First-principles data

Q: What does r²SCAN, against HSE06's band edges give for titanium-site yttrium in Ruddlesden–Popper Ti<sub>2</sub>Sr<sub>3</sub>O<sub>7</sub> [I4/mmm]?
A: The defect acceptor level above the valence band edge is 0.73 eV and the distance of the deepest charge transition level from the closer band edge is 0.73 eV.

Task: estimate the a hydrogen-like model (on r²SCAN's band mass) result for selenium-site arsenic in monoclinic In<sub>2</sub>Cu<sub>2</sub>SeS<sub>3</sub> [C2] (remark: a hydrogen-like estimate).
Answer: defect acceptor level above the valence band edge 0.05 eV and distance of the deepest charge transition level from the closer band edge 0.05 eV

Task: estimate the r²SCAN+rVV10, against HSE06's band edges result for magnesium-site silver in trigonal ordered MgTe<sub>0.8</sub>Se<sub>0.2</sub> [P3m1].
Answer: defect acceptor level above the valence band edge 0.91 eV and distance of the deepest charge transition level from the closer band edge 0.91 eV

Q: What does r²SCAN, against HSE06's band edges give for silicon-site boron in monoclinic SiO<sub>2</sub> [Cm]?
A: The defect acceptor level above the valence band edge is 3.61 eV, the distance of the deepest charge transition level from the closer band edge is 3.61 eV, the photon energy ħω_max at the maximum of the defect emission band is 1.42 eV and the classical barrier for nonradiative carrier capture is 0.21 eV.

Task: estimate the r²SCAN, against HSE06's band edges result for Cu on Al's site in Ag2Al2SeS3 [C2].
Answer: defect acceptor level above the valence band edge 1.11 eV and distance of the deepest charge transition level from the closer band edge 1.11 eV

Q: What does r²SCAN, against HSE06's band edges give for beryllium-site copper in tetragonal beryllium tin phosphide (BeSnP<sub>2</sub>) [I-42d]?
A: The defect acceptor level above the valence band edge is 0.51 eV and the distance of the deepest charge transition level from the closer band edge is 0.51 eV.

Task: estimate the r²SCAN, against HSE06's band edges result for interstitial phosphorus in monoclinic gallium titanium oxide (Ga<sub>4</sub>TiO<sub>8</sub>) [C2/m].
Answer: defect acceptor level above the valence band edge 3.73 eV

Q: What does r²SCAN, against HSE06's band edges give for tantalum-site indium in weberite-type TaLa<sub>3</sub>O<sub>7</sub>?
A: The defect acceptor level above the valence band edge is 1.11 eV and the distance of the deepest charge transition level from the closer band edge is 1.11 eV.